According to r²SCAN with HSE06 band edges, the B_Si defect in α-quartz SiO2 (in the growth that favours it most) (remark: further charges may be stable) has a ΔEf(q = +2) with the Fermi energy at the VBM of 1.90 eV, a ΔEf(q = 0) with the Fermi energy at the VBM of 1.67 eV and a ΔEf(q = -1) with the Fermi energy at the VBM of 4.59 eV.
At the r²SCAN+rVV10 with HSE06 band edges level, the In_i defect in orthorhombic In2BaSe4 (Fddd, No. 70) (in the growth that favours it most) (remark: further charges may be stable) shows a ΔEf(q = +3) with the Fermi energy at the VBM of -1.70 eV, a ΔEf(q = +2) with the Fermi energy at the VBM of -1.38 eV and a ΔEf(q = +1) with the Fermi energy at the VBM of -1.14 eV.
At the r²SCAN with HSE06 band edges level, the v_Ca defect in monoclinic CaTe3O8 (C2/c, No. 15) (in the growth that favours it most) (remark: further charges may be stable) shows a ΔEf(q = +2) with the Fermi energy at the VBM of 2.41 eV, a ΔEf(q = 0) with the Fermi energy at the VBM of 4.55 eV and a ΔEf(q = -2) with the Fermi energy at the VBM of 5.76 eV.
According to r²SCAN+rVV10 with HSE06 band edges, the F_Se defect in monoclinic ZrAc2Cs2Se6 (C2/m, No. 12) (site 8j at 0.21 0.15 0.69, in the growth that favours it most) (remark: further charges may be stable) has a ΔEf(q = +1) with the Fermi energy at the VBM of -0.68 eV and a ΔEf(q = 0) with the Fermi energy at the VBM of 1.63 eV.
At the r²SCAN with HSE06 band edges level, the O_N defect in rhombohedral K2SnN6H12 (R-3, No. 148) (in equilibrium with the phases into which the crystal would decompose) (remark: further charges may be stable) shows a ΔEf(q = +1) with the Fermi energy at the VBM of -1.65 eV and a ΔEf(q = -1) with the Fermi energy at the VBM of 4.79 eV.
According to r²SCAN with HSE06 band edges, the N_O defect in rhombohedral NdBa2SbO6 (R-3, No. 148) (in the growth that favours it most) (remark: further charges may be stable) has a ΔEf(q = +1) with the Fermi energy at the VBM of 1.49 eV, a ΔEf(q = 0) with the Fermi energy at the VBM of 2.95 eV and a ΔEf(q = -1) with the Fermi energy at the VBM of 5.27 eV.
According to r²SCAN with HSE06 band edges, the v_Ge defect in hexagonal CuY3GeSe7 (P63, No. 173) (in the growth that favours it most) (remark: further charges may be stable) has a ΔEf(q = +2) with the Fermi energy at the VBM of 1.61 eV, a ΔEf(q = +1) with the Fermi energy at the VBM of 2.34 eV, a ΔEf(q = 0) with the Fermi energy at the VBM of 3.27 eV, a ΔEf(q = -2) with the Fermi energy at the VBM of 5.13 eV, a ΔEf(q = -3) with the Fermi energy at the VBM of 6.60 eV and a ΔEf(q = -4) with the Fermi energy at the VBM of 7.94 eV.
At the r²SCAN with HSE06 band edges level, the N_i defect in w-InN (in equilibrium with the phases into which the crystal would decompose) (remark: further charges may be stable) shows a ΔEf(q = +3) with the Fermi energy at the VBM of 1.24 eV, a ΔEf(q = +2) with the Fermi energy at the VBM of 1.34 eV and a ΔEf(q = +1) with the Fermi energy at the VBM of 1.89 eV.
At the r²SCAN with HSE06 band edges level, the v_Pb defect in orthorhombic Ti2ZrPb3O9 (Pmm2, No. 25) (site 2g at 0 0.33 0.0, in the growth that favours it most) (remark: further charges may be stable) shows a ΔEf(q = -1) with the Fermi energy at the VBM of 3.42 eV and a ΔEf(q = -2) with the Fermi energy at the VBM of 3.53 eV.
At the r²SCAN+rVV10 with HSE06 band edges level, C on P's site in AgIn2PSe2 (I-4m2) (in the growth that favours it most) shows a ΔEf(q = 0) with the Fermi energy at the VBM of 3.25 eV and a ΔEf(q = -1) with the Fermi energy at the VBM of 3.31 eV.
According to r²SCAN with HSE06 band edges, the Ge_i defect in 4H-Ge (in the growth that favours it most) (remark: further charges may be stable) has a ΔEf(q = +2) with the Fermi energy at the VBM of 3.29 eV, a ΔEf(q = +1) with the Fermi energy at the VBM of 3.71 eV and a ΔEf(q = 0) with the Fermi energy at the VBM of 3.21 eV.
According to r²SCAN with HSE06 band edges, the Li_Ca defect in olivine-type Ca2GeO4 (site 4a at 0 0 0, in the growth that favours it most) (remark: further charges may be stable) has a ΔEf(q = +1) with the Fermi energy at the VBM of 1.93 eV, a ΔEf(q = 0) with the Fermi energy at the VBM of 1.61 eV and a ΔEf(q = -1) with the Fermi energy at the VBM of 3.39 eV.
At the r²SCAN+rVV10 with HSE06 band edges level, the Al_Mg defect in cubic Hg3MgSe4 (P-43m, No. 215) (in the growth that favours it most) (remark: Its formation energy is below zero at every Fermi level, so either the crystal takes up this defect in bulk, or a competing phase that would limit it isn't listed) shows a ΔEf(q = +1) with the Fermi energy at the VBM of -0.96 eV and a ΔEf(q = 0) with the Fermi energy at the VBM of -0.20 eV.
According to r²SCAN with HSE06 band edges, Eu on Bi's site in Sr2Bi2O2S3 (C2/m) (in the growth that favours it most) has a ΔEf(q = 0) with the Fermi energy at the VBM of 0.60 eV, a ΔEf(q = -1) with the Fermi energy at the VBM of 1.70 eV and a ΔEf(q = -2) with the Fermi energy at the VBM of 3.69 eV.
At the r²SCAN with HSE06 band edges level, F on O's site in K2Cd(SeO3)2 (R-3m) (in the growth that favours it most) shows a ΔEf(q = +1) with the Fermi energy at the VBM of -1.12 eV, a ΔEf(q = 0) with the Fermi energy at the VBM of 1.35 eV and a ΔEf(q = -1) with the Fermi energy at the VBM of 4.73 eV.
According to r²SCAN with HSE06 band edges, the Mg_Al defect in rhombohedral AlZnAsSe (R3m, No. 160) (in the growth that favours it most) has a ΔEf(q = 0) with the Fermi energy at the VBM of 1.86 eV and a ΔEf(q = -1) with the Fermi energy at the VBM of 1.94 eV.
According to r²SCAN with HSE06 band edges, the Li_Zn defect in orthorhombic Ga2ZnO4 (Imma, No. 74) (in the growth that favours it most) (remark: further charges may be stable) has a ΔEf(q = 0) with the Fermi energy at the VBM of 1.96 eV and a ΔEf(q = -1) with the Fermi energy at the VBM of 2.75 eV.
At the r²SCAN+rVV10 with HSE06 band edges level, the N_Se defect in orthorhombic AlAgTeSe (I212121, No. 24) (in the growth that favours it most) shows a ΔEf(q = 0) with the Fermi energy at the VBM of 3.24 eV and a ΔEf(q = -1) with the Fermi energy at the VBM of 3.40 eV.
At the r²SCAN+rVV10 with HSE06 band edges level, the Li_Hg defect in rhombohedral CdHgSeS (R3m, No. 160) (in the growth that favours it most) shows a ΔEf(q = 0) with the Fermi energy at the VBM of 0.60 eV and a ΔEf(q = -1) with the Fermi energy at the VBM of 0.64 eV.
At the r²SCAN+rVV10 with HSE06 band edges level, the Te_Cd defect in trigonal CdHgTe2 (P3m1, No. 156) (in the growth that favours it most) (remark: further charges may be stable) shows a ΔEf(q = +2) with the Fermi energy at the VBM of 1.08 eV, a ΔEf(q = +1) with the Fermi energy at the VBM of 1.07 eV and a ΔEf(q = 0) with the Fermi energy at the VBM of 1.25 eV.
According to r²SCAN with HSE06 band edges, the Cl_S defect in monoclinic Sc2S3 (C2/m, No. 12) (site 4i at 0.26 0 0.76, in the growth that favours it most) has a ΔEf(q = +1) with the Fermi energy at the VBM of -1.43 eV and a ΔEf(q = 0) with the Fermi energy at the VBM of 0.47 eV.
According to r²SCAN with HSE06 band edges, the Ag_Zr defect in baddeleyite (ZrO2) (in the growth that favours it most) has a ΔEf(q = -1) with the Fermi energy at the VBM of 5.34 eV, a ΔEf(q = -2) with the Fermi energy at the VBM of 7.60 eV and a ΔEf(q = -3) with the Fermi energy at the VBM of 10.54 eV.
According to r²SCAN with HSE06 band edges, the Mg_Y defect in YAB (YAl3B4O12) (R32, No. 155) (in the growth that favours it most) (remark: further charges may be stable) has a ΔEf(q = 0) with the Fermi energy at the VBM of 1.76 eV and a ΔEf(q = -1) with the Fermi energy at the VBM of 3.10 eV.
According to r²SCAN+rVV10 with HSE06 band edges, the H_i defect in rhombohedral Ca8SrAs6 (R-3, No. 148) (in the growth that favours it most) has a ΔEf(q = +1) with the Fermi energy at the VBM of 0.62 eV and a ΔEf(q = -1) with the Fermi energy at the VBM of 2.09 eV.